Calculated properties

When BaSrAsI (R3m, rhombohedral) (-1.6% (11-20) biaxial strain) is calculated with MACE-MPA-0 (machine-learned potential), the volume is 38.6 A^3/atom.